First-principles data

Bi2AgY [P4/nmm] by r2SCAN+rVV10 => volume of the conventional unit cell 207.4 Å³, number of formula units Z 2
Cu2Sb [P4/nmm] by DFT (PBE) => volume of the conventional unit cell 99.96 Å³, number of formula units Z 2
Al2Zn2SiGeO8F2 [C2] by r2SCAN meta-GGA => volume of the conventional unit cell 326.3 Å³, number of atoms in the cell 32, volume per atom 10.20 Å³
VSnS4 [Cmmm] by r2SCAN meta-GGA => volume of the conventional unit cell 248.0 Å³, number of atoms in the cell 12
LaYSc2Au4In4 [C2/m] by PET-OMAD-S (machine-learned potential) => volume of the conventional unit cell 523.9 Å³, number of atoms in the cell 24
TlK3Br4 [Pm-3m] by r2SCAN+rVV10 => volume of the conventional unit cell (Z = 1) 281.8 Å³
InZn2Zr2 [Cmmm] by r2SCAN meta-GGA => volume of the conventional unit cell (10 atoms) 188.8 Å³
NiTa2Se7 [C2/m] by r2SCAN+rVV10 => volume of the conventional unit cell 864.0 Å³, number of atoms in the cell 40
scheelite lutetium orthoniobate [I41/a] by WC => volume of the conventional unit cell (Z = 4) 281.6 Å³
Fe4TiHf [F-43m] by DFT (PBEsol) (remark: doubtful) => volume of the conventional unit cell 310.2 Å³, number of formula units Z 4
filled skutterudite Os4CeP12 by vdW-DF-cx => volume of the conventional unit cell 526.3 Å³, number of atoms in the cell 34, volume per atom 15.48 Å³
TcCa2SiO6 [P21/c] by HSE06 hybrid DFT => volume of the conventional unit cell 206.6 Å³, number of atoms in the cell 20, volume per atom 10.33 Å³
Pt3Ge2 [Cmcm] by DFT (PBEsol) => volume of the conventional unit cell (20 atoms) 319.7 Å³
TiZrSr2O6 [I4/m] by DFT (PBEsol) => volume of the conventional unit cell 255.2 Å³, number of formula units Z 2
Mg2SiSn [I4/mmm] by DFT (PBEsol) => volume of the conventional unit cell 161.5 Å³, number of formula units Z 2
Fe4Ni5 [I4/mmm] by r2SCAN meta-GGA => volume of the conventional unit cell (Z = 2) 201.2 Å³
AuAlGeSe4 [I-4] by DFT (PBEsol) => volume of the conventional unit cell (Z = 2) 336.6 Å³, volume per atom 24.04 Å³
VTi2O4 [C2/m] by r2SCAN+U => volume of the conventional unit cell (Z = 2) 156.5 Å³
HfZr4N5 [I4/mmm] by DFT-LDA => volume of the conventional unit cell 231.0 Å³, number of formula units Z 2
Bi2LaK3O6 [P-3m1] by r2SCAN meta-GGA => volume of the conventional unit cell 247.3 Å³, number of formula units Z 1
defect chalcopyrite zinc gallium telluride by DFT (PBEsol) => volume of the conventional unit cell 414.2 Å³, number of atoms in the cell 14, volume per atom 29.58 Å³
CsBi4Te6 (caesium bismuth telluride) [C2/m] by revTPSS => volume of the conventional unit cell 3273 Å³, number of formula units Z 8
Cu3AgNi [Cm] by PET-OMat-S (machine-learned potential) => volume of the conventional unit cell (Z = 2) 128.5 Å³, volume per atom 12.85 Å³
Cd2RaI4F2 [R-3m] by r2SCAN+rVV10 => volume of the conventional unit cell (hexagonal axes) 855.6 Å³, number of atoms in the cell 27, volume per atom 31.69 Å³